Crystal & Space group & Functional & Result \\
\hline
L10 AuCu & P4/mmm & GGA-PBE & volume of the unit cell 30.26 Å³; number of formula units Z 1 \\
wüstite (FeO) & - & PET-OMATPES (a learned potential that was trained on r2SCAN), at its own relaxed structure and not DFT's & volume of the unit cell 77.44 Å³; number of formula units Z 4 \\
trigonal TiS2 & P-3m1 & DFT-LDA & volume of the unit cell 52.03 Å³; number of atoms in the cell 3; volume per atom 17.34 Å³ \\
rhombohedral In3GaBSb5 & R3m & PET-OMat-S (machine-learned potential) & volume of the unit cell (hexagonal axes, 30 atoms) 943.4 Å³; volume per atom 31.45 Å³ \\
orthorhombic PtPdCo2 & Pmmm & PET-OMat-S (machine-learned potential) & volume of the unit cell 53.48 Å³; number of formula units Z 1 \\
rhombohedral SrCrF6 & R-3m & GGA-PBEsol & volume of the unit cell (hexagonal axes, Z = 3) 297.2 Å³ \\
cubic ThRh2Pb & Fm-3m & GGA-PBEsol & volume of the unit cell (16 atoms) 320.5 Å³; volume per atom 20.03 Å³ \\
Cu2NiSn & F-43m & r2SCAN meta-GGA & volume of the unit cell (Z = 4) 215.7 Å³ \\
cubic K3VO3 & P213 & PBE+U & volume of the unit cell (Z = 4) 640.4 Å³ \\
orthorhombic InNiSb & Pna21 & GGA-PBE & volume of the unit cell (Z = 8) 511.4 Å³ \\
As4S2TeSeCl4 & Cm & r2SCAN+D3(BJ) & volume of the unit cell (Z = 2) 587.5 Å³ \\
cubic Ba4Be3Si20 & Pm-3n & r2SCAN meta-GGA & volume of the unit cell (Z = 2) 1084 Å³ \\